{"compound": "TiSe", "space_group": "Pnma, No. 62", "method": "r2SCAN", "constant-volume heat capacity (Cv, 50 K) [J/(mol K)]": 9.4, "constant-volume heat capacity (Cv, 100 K) [J/(mol K)]": 27.6, "constant-volume heat capacity (Cv, 200 K) [J/(mol K)]": 42.2, "constant-volume heat capacity (Cv, 298 K) [J/(mol K)]": 46.2, "constant-volume heat capacity (Cv, 600 K) [J/(mol K)]": 49.0, "constant-volume heat capacity (Cv, 1000 K) [J/(mol K)]": 49.6}
{"compound": "Ge2SiSe4", "space_group": "P21/c, No. 14", "method": "r²SCAN+rVV10", "constant-volume heat capacity (Cv, 50 K) [J/(mol K)]": 68.6, "constant-volume heat capacity (Cv, 100 K) [J/(mol K)]": 116.9, "constant-volume heat capacity (Cv, 200 K) [J/(mol K)]": 151.2, "constant-volume heat capacity (Cv, 298 K) [J/(mol K)]": 162.4, "constant-volume heat capacity (Cv, 600 K) [J/(mol K)]": 171.5, "constant-volume heat capacity (Cv, 1000 K) [J/(mol K)]": 173.6}
{"compound": "CsRbWS4", "space_group": "P21/m, No. 11", "method": "r²SCAN+rVV10", "constant-volume heat capacity (Cv, 50 K) [J/(mol K)]": 78.4, "constant-volume heat capacity (Cv, 100 K) [J/(mol K)]": 116.9, "constant-volume heat capacity (Cv, 200 K) [J/(mol K)]": 147.0, "constant-volume heat capacity (Cv, 298 K) [J/(mol K)]": 159.6, "constant-volume heat capacity (Cv, 600 K) [J/(mol K)]": 170.1, "constant-volume heat capacity (Cv, 1000 K) [J/(mol K)]": 172.9}
{"compound": "Sc(IO3)3", "space_group": "R-3, No. 148", "method": "r²SCAN+rVV10", "constant-volume heat capacity (Cv, 50 K) [J/(mol K)]": 53, "constant-volume heat capacity (Cv, 100 K) [J/(mol K)]": 120, "constant-volume heat capacity (Cv, 200 K) [J/(mol K)]": 202, "constant-volume heat capacity (Cv, 298 K) [J/(mol K)]": 247, "constant-volume heat capacity (Cv, 600 K) [J/(mol K)]": 298, "constant-volume heat capacity (Cv, 1000 K) [J/(mol K)]": 315}
{"compound": "double perovskite NiMnSc2O6", "method": "r²SCAN+U", "constant-volume heat capacity (Cv, 50 K) [J/(mol K)]": 15, "constant-volume heat capacity (Cv, 100 K) [J/(mol K)]": 60, "constant-volume heat capacity (Cv, 200 K) [J/(mol K)]": 141, "constant-volume heat capacity (Cv, 298 K) [J/(mol K)]": 186, "constant-volume heat capacity (Cv, 600 K) [J/(mol K)]": 230, "constant-volume heat capacity (Cv, 1000 K) [J/(mol K)]": 242}
{"compound": "CaN", "space_group": "C2/m", "method": "r2SCAN", "constant-volume heat capacity (Cv, 50 K) [J/(mol K)]": 5.0, "constant-volume heat capacity (Cv, 100 K) [J/(mol K)]": 18.4, "constant-volume heat capacity (Cv, 200 K) [J/(mol K)]": 35.0, "constant-volume heat capacity (Cv, 298 K) [J/(mol K)]": 41.2, "constant-volume heat capacity (Cv, 600 K) [J/(mol K)]": 46.8, "constant-volume heat capacity (Cv, 1000 K) [J/(mol K)]": 48.6}
{"compound": "W3MoSe6S2", "space_group": "P3m1, No. 156", "method": "r²SCAN+rVV10", "constant-volume heat capacity (Cv, 50 K) [J/(mol K)]": 56, "constant-volume heat capacity (Cv, 100 K) [J/(mol K)]": 150, "constant-volume heat capacity (Cv, 200 K) [J/(mol K)]": 241, "constant-volume heat capacity (Cv, 298 K) [J/(mol K)]": 270, "constant-volume heat capacity (Cv, 600 K) [J/(mol K)]": 292, "constant-volume heat capacity (Cv, 1000 K) [J/(mol K)]": 296}
{"compound": "Ta4Ni2N", "space_group": "Fd-3m, No. 227", "method": "r2SCAN", "constant-volume heat capacity (Cv, 50 K) [J/(mol K)]": 40.6, "constant-volume heat capacity (Cv, 100 K) [J/(mol K)]": 98.0, "constant-volume heat capacity (Cv, 200 K) [J/(mol K)]": 139.3, "constant-volume heat capacity (Cv, 298 K) [J/(mol K)]": 154.7, "constant-volume heat capacity (Cv, 600 K) [J/(mol K)]": 168.7, "constant-volume heat capacity (Cv, 1000 K) [J/(mol K)]": 172.2}
{"compound": "Dy3Au3Sb4", "space_group": "I-43d, No. 220", "method": "r2SCAN", "constant-volume heat capacity (Cv, 50 K) [J/(mol K)]": 132, "constant-volume heat capacity (Cv, 100 K) [J/(mol K)]": 206, "constant-volume heat capacity (Cv, 200 K) [J/(mol K)]": 237, "constant-volume heat capacity (Cv, 298 K) [J/(mol K)]": 244, "constant-volume heat capacity (Cv, 600 K) [J/(mol K)]": 248, "constant-volume heat capacity (Cv, 1000 K) [J/(mol K)]": 249}
{"compound": "Ba2Cu(BO3)2", "space_group": "C2/m, No. 12", "method": "r2SCAN", "constant-volume heat capacity (Cv, 50 K) [J/(mol K)]": 45, "constant-volume heat capacity (Cv, 100 K) [J/(mol K)]": 99, "constant-volume heat capacity (Cv, 200 K) [J/(mol K)]": 157, "constant-volume heat capacity (Cv, 298 K) [J/(mol K)]": 190, "constant-volume heat capacity (Cv, 600 K) [J/(mol K)]": 240, "constant-volume heat capacity (Cv, 1000 K) [J/(mol K)]": 260}
{"compound": "Ag2HgSnTeS3", "space_group": "Cm, No. 8", "method": "r²SCAN+rVV10", "constant-volume heat capacity (Cv, 50 K) [J/(mol K)]": 89.6, "constant-volume heat capacity (Cv, 100 K) [J/(mol K)]": 137.6, "constant-volume heat capacity (Cv, 200 K) [J/(mol K)]": 176.8, "constant-volume heat capacity (Cv, 298 K) [J/(mol K)]": 188.0, "constant-volume heat capacity (Cv, 600 K) [J/(mol K)]": 196.8, "constant-volume heat capacity (Cv, 1000 K) [J/(mol K)]": 198.4}
{"compound": "ScGaO3", "space_group": "P63cm, No. 185", "method": "r2SCAN", "constant-volume heat capacity (Cv, 50 K) [J/(mol K)]": 7.0, "constant-volume heat capacity (Cv, 100 K) [J/(mol K)]": 30.0, "constant-volume heat capacity (Cv, 200 K) [J/(mol K)]": 71.0, "constant-volume heat capacity (Cv, 298 K) [J/(mol K)]": 93.0, "constant-volume heat capacity (Cv, 600 K) [J/(mol K)]": 115.0, "constant-volume heat capacity (Cv, 1000 K) [J/(mol K)]": 121.0}